Simulation summary

Task: estimate the rVV10 result for Bi4 Sb2 Se3 in P-3m1 (on the lattice of Bi4As2Se3).
Answer: min. optical phonon freq. at Γ (imag. as negative) 26.72 cm⁻¹

Task: estimate the r²SCAN+rVV10 result for Al2NiAg3 in C2/m.
Answer: electronic density of states near the Fermi level (within about 0.2 eV) 0.328 states/eV per atom

Task: estimate the r²SCAN+rVV10 result for As2 Cr1 Fr2 in Ibam.
Answer: enthalpy of formation -0.44 eV per atom

Task: estimate the DFT-r2SCAN result for Cr8 Hf2 Ta1 W1 in P-4m2.
Answer: electronic density of states near the Fermi level (within about 0.4 eV) 0.793 states/eV per atom, G_VRH 86.73 GPa, E_VRH 232.2 GPa, C11 360.2 GPa, C12 167.6 GPa and C13 190.9 GPa

Q: What does r²SCAN+rVV10 give for Tl(0001) deposited on YTaO4(−111) (M′-fergusonite structure)?
A: The interlayer distance at the interface is 2.51 Å.

Q: What does r²SCAN+rVV10 give for In1 Na3 Se8 U3 in R-3m?
A: The magnetic moment is 0.53 μB per atom.

Task: estimate the r²SCAN+U result for the (001) surface of Ba1 Fe4 In1 O7 in P21 (O-terminated, with Fe, O and Fe beneath, from the bulk band edges).
Answer: surface ionization potential 5.05 eV

Q: What does DFT-r2SCAN give for Hf1 Ta2 in P63/mmc?
A: The density ρ is 15.19 g/cm3, the E_compound − E_competing phases is 70 meV atom⁻¹, the cohesion energy is 7.36 eV per atom and the D(E_F) is 1.66 per eV per atom.